* Cd<sub>2</sub>CaO<sub>3</sub> (P-3m1, #164): hybrid DFT (HSE06) calculated E<sub>g</sub> 2.33 eV
* Ti3TaC2As2 (P3m1): DFT (r2SCAN) reflectivity (450 nm) 46 %, reflectivity (550 nm) 46 %, reflectivity (633 nm) 47 %, reflectivity (650 nm) 48 %
* Nb<sub>3</sub>SeI<sub>6</sub>Br (P3m1, #156): r2SCAN+rVV10 shifted to the HSE06 gap long-wavelength index of refraction 2.94, ε<sub>∞</sub> 8.63, refractive index at 589 nm 2.93, long-wavelength birefringence 0.341, birefringence at 589 nm 1.029, direct-transition absorption onset at α = 1 × 10⁴ cm⁻¹ 1.29 eV
* RhTa<sub>2</sub>Si<sub>2</sub> (C2/m, #12): DFT (r2SCAN) d<sub>NN</sub>(Rh–Si) 2.31 Å, d<sub>NN</sub>(Ta–Si) 2.61 Å
* BeZn<sub>3</sub>O<sub>4</sub> (Pmn2<sub>1</sub>, #31): DFT (r2SCAN) static dielectric constant κ 8.6
* TaAlMg<sub>2</sub>O<sub>6</sub> (R3, #146): DFT (LDA) (remark: doubtful: it includes the strain energy of another functional's geometry) enthalpy of formation -3.21 eV per atom
* Al<sub>2</sub>Au<sub>6</sub>Ge (C2/m, #12): DFT (r2SCAN) electric field gradient V<sub>zz</sub> at Al 1.85 ×10²¹ V/m², quadrupole asymmetry parameter for aluminum 0.21, magnitude of the Al quadrupole coupling constant 6.56 MHz, Al NQR frequency ν<sub>NQR</sub> (highest line) 1.95 MHz, electric field gradient V<sub>zz</sub> at Ge 7.03 ×10²¹ V/m², quadrupole asymmetry parameter for germanium 0.20
* Ba<sub>5</sub>Si<sub>3</sub>F (I4/mcm, #140): DFT (r2SCAN) calculated E<sub>g</sub> 0.00 eV
* CoTeI, neutral iodine monovacancy (VI) in a sheet, 36-atom cell: DFT-PBEsol (remark: doubtful) conduction band minimum below the vacuum level 4.44 eV
* NbNiRuPt (Pmmm), 99Ru Mössbauer spectrum: DFT (r2SCAN) isomeric shift of ruthenium referred to Ru metal -0.14 mm/s, Ru quadrupole coupling constant -0.41 mm/s, electric field gradient V<sub>zz</sub> at Ru -5.29 ×10²¹ V/m², quadrupole asymmetry parameter for ruthenium 0.94
* Tl3TeCl (C2/m): DFT-PBEsol conduction-band effective mass 0.45 m_0
* Al<sub>5</sub>As<sub>3</sub>S<sub>3</sub> (Pmm2, #25), sulfur monovacancy (VS), site 2h at 0.5 0.34 0.27: r2SCAN with HSE06 band edges (+2/0) CTL above the VBM 0.76 eV, (+2/0) CTL below the CBM 1.54 eV, (0/−1) CTL above the VBM 1.65 eV, (0/−1) CTL below the CBM 0.65 eV, (−1/−2) CTL above the VBM 2.15 eV, (−1/−2) CTL below the CBM 0.16 eV